With r2SCAN, we obtain for Zn₄YSr₃ (P4/mmm, No. 123) an elastic stiffness C11 of 58.3 GPa, an elastic stiffness C12 of 24.0 GPa, an elastic stiffness C13 of 20.4 GPa, an elastic stiffness C33 of 63.6 GPa, an elastic stiffness C44 of 24.2 GPa and an elastic stiffness C66 of 29.4 GPa.

Calculations on Fe₂P₃Se (Pm, No. 6) with r2SCAN yield an elastic stiffness C46 of -3.0 GPa.

With r2SCAN, we obtain for ZnPd₂Sc₃ (P4/mmm, No. 123) an elastic stiffness C11 of 158 GPa, an elastic stiffness C12 of 88.0 GPa, an elastic stiffness C13 of 75.1 GPa, an elastic stiffness C33 of 158 GPa, an elastic stiffness C44 of 45.8 GPa and an elastic stiffness C66 of 52.6 GPa.

With r2SCAN, we obtain for DyPtSn (P-62m) an elastic stiffness C11 of 205 GPa, an elastic stiffness C12 of 77.9 GPa, an elastic stiffness C13 of 90.3 GPa, an elastic stiffness C33 of 169 GPa and an elastic stiffness C44 of 67.4 GPa.

With r²SCAN+rVV10, we obtain for AgSb₄Se₇ (P3̄m1, No. 164) an elastic stiffness C11 of 83.9 GPa, an elastic stiffness C12 of 33.9 GPa, an elastic stiffness C13 of 23.4 GPa, an elastic stiffness C33 of 42.7 GPa, an elastic stiffness C44 of 14.0 GPa and an elastic stiffness C14 of 4.4 GPa.

With r²SCAN+U+rVV10, we obtain for CH₁₀Cl₃MnNO₂ (P2₁/c, No. 14) an elastic stiffness C46 of -1.1 GPa.

With r2SCAN, we obtain for YOS (Cmce, No. 64) an elastic stiffness C44 of 92.1 GPa, an elastic stiffness C55 of 32.8 GPa and an elastic stiffness C66 of 32.3 GPa.

Calculations on La₆As₂P₃Se (C2/m, No. 12) with r²SCAN+rVV10 yield an elastic stiffness C11 of 169 GPa, an elastic stiffness C12 of 28.3 GPa, an elastic stiffness C13 of 32.6 GPa, an elastic stiffness C22 of 135 GPa, an elastic stiffness C23 of 66.7 GPa and an elastic stiffness C33 of 129 GPa.